Y3PtZn3Si2 (P-62m)
functional: DFT (r2SCAN)
elastic constant (C11): 143 GPa
elastic constant (C12): 38.6 GPa
elastic constant (C13): 90.5 GPa
elastic constant (C33): 152 GPa
elastic constant (C44): 81.4 GPa

Zn4SeS3 (P-43m)
functional: DFT (r2SCAN)
elastic constant (C11): 103 GPa
elastic constant (C12): 61.1 GPa
elastic constant (C44): 47.5 GPa

Ni(VO)2(PO4)2 (P21/c, No. 14)
functional: r²SCAN+U
elastic constant (C44): 74.2 GPa
elastic constant (C55): 51.6 GPa
elastic constant (C66): 65.6 GPa
elastic constant (C15): 16.9 GPa
elastic constant (C25): 1.0 GPa
elastic constant (C35): 1.4 GPa

CaMgSnAs2 (Cmc21, No. 36)
functional: r²SCAN+rVV10
elastic constant (C44): 17.4 GPa
elastic constant (C55): 23.4 GPa
elastic constant (C66): 37.1 GPa

C10H9Mo2N3O8 (P-1, No. 2)
functional: r²SCAN+rVV10
elastic constant (C24): -3.5 GPa
elastic constant (C25): 1.9 GPa
elastic constant (C26): -0.2 GPa
elastic constant (C34): -5.9 GPa
elastic constant (C35): -6.7 GPa
elastic constant (C36): -3.3 GPa

Ti3WMn2 (P4/mmm, No. 123)
functional: DFT (r2SCAN)
elastic constant (C11): 153 GPa
elastic constant (C12): 74.9 GPa
elastic constant (C13): 74.0 GPa
elastic constant (C33): 196 GPa
elastic constant (C44): 52.4 GPa
elastic constant (C66): 73.2 GPa

V6RhGe (Pm-3, No. 200)
functional: DFT (r2SCAN)
elastic constant (C11): 374 GPa
elastic constant (C12): 132 GPa
elastic constant (C44): 87.1 GPa

LaSbO4 (P21/c)
functional: DFT (r2SCAN)
elastic constant (C11): 198 GPa
elastic constant (C12): 93.1 GPa
elastic constant (C13): 84.5 GPa
elastic constant (C22): 279 GPa
elastic constant (C23): 129 GPa
elastic constant (C33): 286 GPa